formula; theory; remark; Allen-Feldman thermal conductivity at 300 K [W/(m K)]; thermal diffusivity at 300 K [mm²/s]
amorphous Si49H40N11 (ρ = 1.806 g/cm³); r²SCAN+rVV10; "a learned potential made the glass; this method failed its lab check; its conductivities tend to be low"; 0.426; 0.260
amorphous 60.1SiO2–16.8La2O3–13.3Nb2O5–9.8Bi2O3 (mol%); r²SCAN+rVV10; "a learned potential made the glass; this method failed its lab check; its conductivities tend to be low"; 0.584; 0.293
amorphous C72B28 (ρ = 2.901 g/cm³); r²SCAN+rVV10; "a learned potential made the glass; this method failed its lab check; its conductivities tend to be low"; 2.05; 0.882
amorphous Si74C26 (ρ = 2.487 g/cm³); r²SCAN+rVV10; "a learned potential made the glass; this method failed its lab check; its conductivities tend to be low"; 0.806; 0.438
amorphous 58La2O3–42Nb2O5 (mol%); r²SCAN+rVV10; "a learned potential made the glass; this method failed its lab check; its conductivities tend to be low"; 0.699; 0.321
amorphous 65.8HfO2–24.2Al2O3–9.9TiO2 (mol%); r²SCAN+rVV10; "a learned potential made the glass; this method failed its lab check; its conductivities tend to be low"; 0.900; 0.350
amorphous Ge5Te52S43; r²SCAN+rVV10; "a learned potential made the glass; this method failed its lab check; its conductivities tend to be low"; 0.136; 0.110
amorphous As33S39Se28; r²SCAN+rVV10; "a learned potential made the glass; this method failed its lab check; its conductivities tend to be low"; 0.141; 0.103
amorphous 24Y2O3–21Al2O3–55SiO2 (mol%); r²SCAN+rVV10; "a learned potential made the glass; this method failed its lab check; its conductivities tend to be low"; 0.788; 0.376
amorphous Hf74La17Si9 oxide; r²SCAN+rVV10; "a learned potential made the glass; this method failed its lab check; its conductivities tend to be low"; 0.776; 0.323
amorphous Nb66Ta13Zn8Te13 oxide; r²SCAN+rVV10; "a learned potential made the glass; this method failed its lab check; its conductivities tend to be low"; 0.713; 0.334
amorphous Sb10Ge7Se83; r²SCAN+rVV10; "a learned potential made the glass; this method failed its lab check; its conductivities tend to be low"; 0.137; 0.106
amorphous 62.9SiO2–14.3La2O3–22.9TiO2 (mol%); r²SCAN+rVV10; "a learned potential made the glass; this method failed its lab check; its conductivities tend to be low"; 0.698; 0.352
amorphous Si0.84Ba0.06B0.05La0.05O1.328N0.375; r²SCAN+rVV10; "a learned potential made the glass; this method failed its lab check; its conductivities tend to be low"; 0.794; 0.448
amorphous Si12Ge8Te80; r²SCAN+rVV10; "a learned potential made the glass; this method failed its lab check; its conductivities tend to be low"; 0.118; 0.107
amorphous C86B8H6 (ρ = 3.199 g/cm³); r²SCAN+rVV10; "a learned potential made the glass; the glass is under strong stress; this method failed its lab check; its conductivities tend to be low"; 2.30; 1.12
amorphous 40WO3–36PbO–24TeO2 (mol%); r²SCAN+rVV10; "a learned potential made the glass; this method failed its lab check; its conductivities tend to be low"; 0.398; 0.202